Calculated properties

ferroelectric orthorhombic ZrO₂(110)/cubic GeTe(110) junction | r²SCAN+rVV10 | separation work 0.77 J/m² | smallest cross-interface atomic separation 1.89 Å | interfacial dipole energy -1.61 eV
Ca₃Au₄(11-20) (R-3), top layer half a plane of Au, then Ca | r2SCAN | surface energy σ 0.8 J/m²
Ba5Bi2Sb (Pbam) | r²SCAN+rVV10 | partial DOS of Ba 5d states at EF per eV and Ba atom 0.11 | partial DOS of Bi 6s states at EF per eV and Bi atom 0.001 | partial DOS of Bi 6p states at EF per eV and Bi atom 0.011 | partial DOS of Sb 5s states at EF per eV and Sb atom 0.015 | partial DOS of Sb 5p states at EF per eV and Sb atom 0.037
Na₂BeGeO₄ (P2₁/c), T/K = 600 | r2SCAN | 50% thermal conductivity accumulation frequency at 100 nm grain size 72 cm-1 | 90% thermal conductivity accumulation frequency at 100 nm grain size 268 cm-1
La₆Al₁₄Sn₁₈Ge₂Sb₁₉ (P-3m1), gap: HSE06, wavelength: 365, period: 100, width: 30, height: 150 | Meep, on r²SCAN | WGP extinction ratio at 365 nm 55.6 dB | wire grid polarizer transmission (365 nm) 59 %
Sr2ZnHfSe5 (Cmc21) | r²SCAN+rVV10 shifted to the HSE06 gap | calculated absorption onset energy minus bandgap 0.47 eV | direct absorption edge (α = 10 μm⁻¹) 3.18 eV | direct-transition absorption coefficient α(589 nm) 1.5 per μm | limiting efficiency of a 0.5-micrometre-thick solar cell based on the direct absorption spectrum 19.8 %
Na₄Mn₃TiS₈ (R-3m) | r2SCAN | formation energy from the elements -1.3 eV per atom
RaLa₂Cr₂O₇ (I4/mmm) | r²SCAN+U | magnetic moment 0.0 Bohr magnetons per atom
Ba₂AgUS₅ (Cmc2₁) | HSE06 | calculated smallest direct band-gap energy Eg,dir 1.49 eV
Nb₂Co₂In (Cmmm) | r²SCAN + SOC | mL(Nb) with spins along the c direction 0.000 μB | mL(Co) with spins along the c direction 0.051 μB | orbital moment of Co for a-axis magnetisation 0.051 μB
Ba₄Ir₃Ag (Pm) | r2SCAN | 46 component of the elastic stiffness tensor in Voigt notation 0.6 GPa
Ga₇BN₈ (Cm), iron dopant on a gallium site (Fe_Ga) | the study of a defect (r²SCAN, against HSE06's band edges) | defect formation energy E_f (EF at midgap, most favorable chemical potentials) 1.36 eV